Calculated properties

Compound; Symmetry; Functional; Remark; Result
tetragonal lead(II) titanate; -; LAK; -; "volume of the unit cell 68.88 Å³; number of atoms in the cell 5"
CuIn4AlTe8; P-42m; GGA-PBEsol; -; volume of the unit cell (Z = 1) 460.5 Å³
orthorhombic lead orthogermanate; Pmc21; MACE-MPA-0 (machine-learned potential); doubtful: it relaxed to a cell whose proportions differ from the given one's by over 8%; unit cell volume (28 atoms) 517.0 Å³
rhombohedral PtSnTe2Cl2; R-3m; r2SCAN+rVV10; -; volume of the conventional unit cell (hexagonal axes, Z = 3) 517.9 Å³
Rb12Na; Im-3; r²SCAN; -; "cell volume V (26 atoms) 2354 Å³; volume per atom 90.52 Å³"
LaTeF; R-3m; GGA-PBEsol; -; "volume of the conventional unit cell (hexagonal axes) 498.4 Å³; number of formula units Z 6"
Mo3Al2C; P4132; GGA-PBEsol; -; "unit cell volume 317.3 Å³; number of atoms in the cell 24; volume per atom 13.22 Å³"
tetragonal intermetallic Ti3WAu2; P4/mmm; MACE-MPA-0 (machine-learned potential); -; "unit cell volume 102.2 Å³; number of atoms in the cell 6"
Au2MnSiO4; Pc; PBE+U; -; unit cell volume (16 atoms) 250.4 Å³
hexagonal intermetallic SrInSn; P-6m2; r²SCAN; -; unit cell volume (Z = 1) 96.57 Å³
triclinic Zr15N16 (zirconium nitride); P-1; r²SCAN; -; cell volume V (31 atoms) 382.5 Å³
Fe2CoIr6; P-31m; LDA; -; "volume of the unit cell 116.1 Å³; number of formula units Z 1"
monoclinic InAlAsSb; Pm; r²SCAN; -; "unit cell volume 230.3 Å³; number of formula units Z 2"
tetragonal Sr2PbTiO6 (strontium lead titanium oxide); P4/mmm; AM05; -; "unit-cell volume (10 atoms) 137.1 Å³; volume per atom 13.71 Å³"
rhombohedral Ga3Al2N3As2; R3m; GGA-PBEsol; -; "conventional cell volume (hexagonal axes) 452.4 Å³; number of formula units Z 3"
tetragonal intermetallic TaIrCo2; P4/mmm; GGA-PBE; -; "cell volume 52.61 Å³; number of formula units Z 1"
rhombohedral BiAlO3; R3c; GGA-PBEsol; -; unit cell volume (hexagonal axes, 30 atoms) 328.7 Å³
BaAl2SnO6; P4/mmm; vdW-DF-C09; -; "unit cell volume 109.1 Å³; number of formula units Z 1"
tetragonal intermetallic Mg2YPd2; I4/mmm; r²SCAN; -; "volume of the conventional unit cell 201.1 Å³; number of formula units Z 2; volume per atom 20.11 Å³"
orthorhombic thorium digermanide; Cmmm; r²SCAN; -; "unit cell volume 282.1 Å³; number of atoms in the cell 12"
monoclinic strontium tellurite; P21/c; r²SCAN; -; unit cell volume (20 atoms) 343.6 Å³
tetragonal intermetallic RuAl3; P42/mnm; r²SCAN; -; "unit cell volume 276.2 Å³; number of formula units Z 4"
tetragonal intermetallic Nb2Mo5; I4/mmm; SevenNet-l3i5 (machine-learned potential); -; "volume of the conventional unit cell 231.6 Å³; number of atoms in the cell 14"
monoclinic cerous phosphate; -; optB88-vdW; -; "unit cell volume 304.3 Å³; number of formula units Z 4; volume per atom 12.68 Å³"
trigonal HfSi3C4; P3m1; r²SCAN; -; "cell volume V (16 atoms) 186.3 Å³; volume per atom 11.64 Å³"
monoclinic ordered Cs0.5Rb0.5Al0.5Ga0.5S2; C2; optB88-vdW; -; "unit cell volume (16 atoms) 467.1 Å³; volume per atom 29.19 Å³"
cubic Al4AsP3; P-43m; LDA; -; "unit cell volume 164.0 Å³; number of formula units Z 1"
CdLaYAl; F-43m; r2SCAN-L; -; "conventional cell volume 429.8 Å³; number of atoms in the cell 16"
rhombohedral BaPdNiSi (barium palladium nickel silicide); R3m; r²SCAN; -; unit cell volume (hexagonal axes, Z = 3) 254.9 Å³
tetragonal Al2PSb; I-42d; PET-OMAD-S+D3(BJ) (machine-learned potential); -; "volume of the conventional unit cell 377.5 Å³; number of formula units Z 4"
tetragonal Al2PAs; P-4m2; GFN1-xTB (tight binding); -; "cell volume 172.0 Å³; number of formula units Z 2"
Pt4GeSi; Pmn21; SevenNet-0 (machine-learned potential); doubtful: it relaxed to a cell whose proportions differ from the given one's by over 8%; "cell volume V (12 atoms) 189.9 Å³; volume per atom 15.82 Å³"